When a-Si73H27 (at.%, density 1.958 g/cm³) is calculated with r2SCAN+rVV10 (remark: a learned potential made the glass; this method failed its lab check; its conductivities tend to be low), the Allen-Feldman thermal conductivity (100 K) is 0.319 W/(m K), the Allen-Feldman thermal conductivity (150 K) is 0.408 W/(m K), the Allen-Feldman thermal conductivity (200 K) is 0.460 W/(m K), the Allen-Feldman thermal conductivity (250 K) is 0.492 W/(m K), the Allen-Feldman thermal conductivity (400 K) is 0.537 W/(m K) and the Allen-Feldman thermal conductivity (500 K) is 0.549 W/(m K).

When a-Sn13Se87 is calculated with r2SCAN+rVV10 (remark: a learned potential made the glass; this method failed its lab check; its conductivities tend to be low), the Allen-Feldman thermal conductivity (600 K) is 0.130 W/(m K).

When amorphous 61.3SiO2·22.7Al2O3·16MgO is calculated with r2SCAN+rVV10 (remark: a learned potential made the glass; this method failed its lab check; its conductivities tend to be low), the Allen-Feldman thermal conductivity (100 K) is 0.484 W/(m K), the Allen-Feldman thermal conductivity (150 K) is 0.698 W/(m K), the Allen-Feldman thermal conductivity (200 K) is 0.849 W/(m K), the Allen-Feldman thermal conductivity (250 K) is 0.957 W/(m K), the Allen-Feldman thermal conductivity (400 K) is 1.14 W/(m K) and the Allen-Feldman thermal conductivity (500 K) is 1.21 W/(m K).

When amorphous 42.9Al2O3·57.1SrO is calculated with r2SCAN+rVV10 (remark: a learned potential made the glass; this method failed its lab check; its conductivities tend to be low), the Allen-Feldman thermal conductivity (600 K) is 0.933 W/(m K).

When a-Si16B30C35N19 (at.%, density 2.620 g/cm³) is calculated with r2SCAN+rVV10 (remark: a learned potential made the glass; this method failed its lab check; its conductivities tend to be low), the Allen-Feldman thermal conductivity (600 K) is 1.91 W/(m K).

When a-Si9B58H33 (at.%, density 1.526 g/cm³) is calculated with r2SCAN+rVV10 (remark: a learned potential made the glass; this method failed its lab check; its conductivities tend to be low), the Allen-Feldman thermal conductivity (100 K) is 0.206 W/(m K), the Allen-Feldman thermal conductivity (150 K) is 0.278 W/(m K), the Allen-Feldman thermal conductivity (200 K) is 0.331 W/(m K), the Allen-Feldman thermal conductivity (250 K) is 0.372 W/(m K), the Allen-Feldman thermal conductivity (400 K) is 0.448 W/(m K) and the Allen-Feldman thermal conductivity (500 K) is 0.475 W/(m K).

When a-(SnO2)0.639(In2O3)0.272(Ga2O3)0.088 is calculated with r2SCAN+rVV10 (remark: a learned potential made the glass; this method failed its lab check; its conductivities tend to be low), the Allen-Feldman thermal conductivity (100 K) is 0.450 W/(m K), the Allen-Feldman thermal conductivity (150 K) is 0.595 W/(m K), the Allen-Feldman thermal conductivity (200 K) is 0.696 W/(m K), the Allen-Feldman thermal conductivity (250 K) is 0.766 W/(m K), the Allen-Feldman thermal conductivity (400 K) is 0.875 W/(m K) and the Allen-Feldman thermal conductivity (500 K) is 0.908 W/(m K).

When amorphous 57.5Bi2O3·19.5Ta2O5·23WO3 is calculated with r2SCAN+rVV10 (remark: a learned potential made the glass; this method failed its lab check; its conductivities tend to be low), the Allen-Feldman thermal conductivity (600 K) is 0.589 W/(m K).

When amorphous Ge26Te74 is calculated with r2SCAN+rVV10 (remark: a learned potential made the glass; this method failed its lab check; its conductivities tend to be low), the Allen-Feldman thermal conductivity (100 K) is 0.122 W/(m K), the Allen-Feldman thermal conductivity (150 K) is 0.126 W/(m K), the Allen-Feldman thermal conductivity (200 K) is 0.127 W/(m K), the Allen-Feldman thermal conductivity (250 K) is 0.128 W/(m K), the Allen-Feldman thermal conductivity (400 K) is 0.129 W/(m K) and the Allen-Feldman thermal conductivity (500 K) is 0.129 W/(m K).

We ran r2SCAN+rVV10 on a-Ge21As49Te20S10 (remark: a learned potential made the glass; this method failed its lab check; its conductivities tend to be low) and found that its Allen-Feldman thermal conductivity (100 K) is 0.143 W/(m K), its Allen-Feldman thermal conductivity (150 K) is 0.152 W/(m K), its Allen-Feldman thermal conductivity (200 K) is 0.156 W/(m K), its Allen-Feldman thermal conductivity (250 K) is 0.158 W/(m K), its Allen-Feldman thermal conductivity (400 K) is 0.160 W/(m K) and its Allen-Feldman thermal conductivity (500 K) is 0.160 W/(m K).

We ran r2SCAN+rVV10 on amorphous In79Zn11Al10 oxide (remark: a learned potential made the glass; this method failed its lab check; its conductivities tend to be low) and found that its Allen-Feldman thermal conductivity (100 K) is 0.437 W/(m K), its Allen-Feldman thermal conductivity (150 K) is 0.572 W/(m K), its Allen-Feldman thermal conductivity (200 K) is 0.666 W/(m K), its Allen-Feldman thermal conductivity (250 K) is 0.729 W/(m K), its Allen-Feldman thermal conductivity (400 K) is 0.825 W/(m K) and its Allen-Feldman thermal conductivity (500 K) is 0.853 W/(m K).

We ran r2SCAN+rVV10 on amorphous Ge26As15Se59 (remark: a learned potential made the glass; this method failed its lab check; its conductivities tend to be low) and found that its Allen-Feldman thermal conductivity (100 K) is 0.134 W/(m K), its Allen-Feldman thermal conductivity (150 K) is 0.144 W/(m K), its Allen-Feldman thermal conductivity (200 K) is 0.148 W/(m K), its Allen-Feldman thermal conductivity (250 K) is 0.150 W/(m K), its Allen-Feldman thermal conductivity (400 K) is 0.153 W/(m K) and its Allen-Feldman thermal conductivity (500 K) is 0.153 W/(m K).

We ran r2SCAN+rVV10 on amorphous 26.5La2O3·25Al2O3·48.5HfO2 (remark: a learned potential made the glass; this method failed its lab check; its conductivities tend to be low) and found that its Allen-Feldman thermal conductivity (600 K) is 0.891 W/(m K).

We ran r2SCAN+rVV10 on a-Si0.76Al0.24O1.742N0.092 (remark: a learned potential made the glass; this method failed its lab check; its conductivities tend to be low) and found that its Allen-Feldman thermal conductivity (100 K) is 0.451 W/(m K), its Allen-Feldman thermal conductivity (150 K) is 0.641 W/(m K), its Allen-Feldman thermal conductivity (200 K) is 0.776 W/(m K), its Allen-Feldman thermal conductivity (250 K) is 0.874 W/(m K), its Allen-Feldman thermal conductivity (400 K) is 1.05 W/(m K) and its Allen-Feldman thermal conductivity (500 K) is 1.11 W/(m K).

When a-(In2O3)0.62(Al2O3)0.38 is calculated with r2SCAN+rVV10 (remark: a learned potential made the glass; this method failed its lab check; its conductivities tend to be low), the Allen-Feldman thermal conductivity (100 K) is 0.406 W/(m K), the Allen-Feldman thermal conductivity (150 K) is 0.552 W/(m K), the Allen-Feldman thermal conductivity (200 K) is 0.657 W/(m K), the Allen-Feldman thermal conductivity (250 K) is 0.732 W/(m K), the Allen-Feldman thermal conductivity (400 K) is 0.853 W/(m K) and the Allen-Feldman thermal conductivity (500 K) is 0.890 W/(m K).

When amorphous 83SnO2·17Al2O3 is calculated with r2SCAN+rVV10 (remark: a learned potential made the glass; this method failed its lab check; its conductivities tend to be low), the Allen-Feldman thermal conductivity (100 K) is 0.411 W/(m K), the Allen-Feldman thermal conductivity (150 K) is 0.568 W/(m K), the Allen-Feldman thermal conductivity (200 K) is 0.684 W/(m K), the Allen-Feldman thermal conductivity (250 K) is 0.768 W/(m K), the Allen-Feldman thermal conductivity (400 K) is 0.904 W/(m K) and the Allen-Feldman thermal conductivity (500 K) is 0.947 W/(m K).

When a-In15Ge15Te70 is calculated with r2SCAN+rVV10 (remark: a learned potential made the glass; this method failed its lab check; its conductivities tend to be low), the Allen-Feldman thermal conductivity (600 K) is 0.132 W/(m K).

We ran r2SCAN+rVV10 on amorphous Hf91Te9 oxide (remark: a learned potential made the glass; this method failed its lab check; its conductivities tend to be low) and found that its Allen-Feldman thermal conductivity (100 K) is 0.392 W/(m K), its Allen-Feldman thermal conductivity (150 K) is 0.538 W/(m K), its Allen-Feldman thermal conductivity (200 K) is 0.651 W/(m K), its Allen-Feldman thermal conductivity (250 K) is 0.735 W/(m K), its Allen-Feldman thermal conductivity (400 K) is 0.872 W/(m K) and its Allen-Feldman thermal conductivity (500 K) is 0.914 W/(m K).

We ran r2SCAN+rVV10 on amorphous 34.4Al2O3·18.3Y2O3·29SiO2·18.3HfO2 (remark: a learned potential made the glass; this method failed its lab check; its conductivities tend to be low) and found that its Allen-Feldman thermal conductivity (100 K) is 0.407 W/(m K), its Allen-Feldman thermal conductivity (150 K) is 0.585 W/(m K), its Allen-Feldman thermal conductivity (200 K) is 0.717 W/(m K), its Allen-Feldman thermal conductivity (250 K) is 0.813 W/(m K), its Allen-Feldman thermal conductivity (400 K) is 0.975 W/(m K) and its Allen-Feldman thermal conductivity (500 K) is 1.03 W/(m K).